Calculated properties

Sr4Pt (Pm-3m, No. 221) / r2SCAN meta-GGA / permittivity at 633 nm (ε1): -8.6 / permittivity at 633 nm (ε2): 6.9
TlInBr3 (R3, No. 146) / PET-OMAD-S (machine-learned potential) / shear modulus (Hill average): 5.25 GPa / Young's modulus (Hill average): 14.35 GPa / elastic constant C11: 27.86 GPa / elastic constant C12: 17.75 GPa / elastic constant C13: 15.75 GPa / elastic constant C33: 16.99 GPa
Ba2AgIrO6 (Fm-3m, No. 225) / r2SCAN meta-GGA / states at the Fermi level per eV per atom of its element (Ag 4d): 0.67 / states at the Fermi level per eV per atom of its element (Ba 5d): 0.062 / states at the Fermi level per eV per atom of its element (Ir 5d): 1.48 / states at the Fermi level per eV per atom of its element (O 2p): 0.52
MoSi (Pnma, No. 62) / r2SCAN meta-GGA / states at the Fermi level: 0.11 per eV per atom
Sr2Pd2Pt (Immm, No. 71) / r2SCAN meta-GGA / unscreened plasma energy of free electrons: 3.01 eV / least unscreened plasma energy over polarisations: 2.33 eV / lowest plasmon: 6.87 eV / sunlight absorbed by an opaque piece: 51 % / daylight through a 10 nm film: 35 % / width of hyperbolic range: 0.00 eV
ordered MgSe0.2S0.8 (I4/mmm, No. 139), holes / HSE06 + spin-orbit coupling / highest power factor over relaxation time (300 K): 11 ×10¹⁰ W/(m K² s) / highest power factor over relaxation time (600 K): 33 ×10¹⁰ W/(m K² s) / highest power factor over relaxation time (900 K): 56 ×10¹⁰ W/(m K² s)
TlLaSe2 (Fd-3m, No. 227) / HSE06 hybrid DFT / calculated band gap: 1.97 eV
RhPuF6 (R-3, No. 148) / r2SCAN meta-GGA / electron density of states mass: 3.3 m_e / effective density of conduction states at 300 K: 1.5e+20 per cm³ / distance to the next conduction band of its spin: 0.03 eV / distance to the conduction bottom of the other spin: 0.25 eV / hole density of states mass: 23 m_e / effective density of valence states at 300 K: 2.7e+21 per cm³
Sc2O2Se (Fddd) / r2SCAN meta-GGA / mean electron effective mass: 1.10 m_e
Sc3Rh2Zn (P4/mmm, No. 123) / MACE-MPA-0 (machine-learned potential) / shear modulus (Hill average): 44.33 GPa / Young's modulus (Hill average): 115.4 GPa / elastic constant C11: 150.5 GPa / elastic constant C12: 78.42 GPa / elastic constant C13: 68.89 GPa / elastic constant C33: 138.1 GPa
Al11O15N (P1, No. 1) / r2SCAN meta-GGA / highest phonon frequency: 980 cm-1 / highest longitudinal phonon frequency at gamma: 980 cm-1 / mean phonon frequency: 499 cm-1 / Debye temperature of the mean phonon frequency: 958 K / widest phonon gap: 0 cm-1 / zero point energy: 92.9 meV/atom
Zr2FePt3Si4 (P-4m2) / r2SCAN meta-GGA / nearest neighbours (Pt–Si): 2.38 Å / nearest neighbours (Fe–Si): 2.40 Å / nearest neighbours (Zr–Si): 2.84 Å